Computed values

r²SCAN, harmonic, at constant volume predicts that Ba₃O₅Si (#140) has a harmonic heat capacity at 298 K by r2SCAN of 180.0 J/(mol K).
r2SCAN gives F₄InK (#62) a vibrational entropy at 50 K of 19.8 J/(mol K), a vibrational entropy at 100 K of 60.6 J/(mol K), a vibrational entropy at 200 K of 129.6 J/(mol K), a vibrational entropy at 298 K of 179.4 J/(mol K), a vibrational entropy at 600 K of 277.2 J/(mol K) and a vibrational entropy at 1000 K of 351.6 J/(mol K).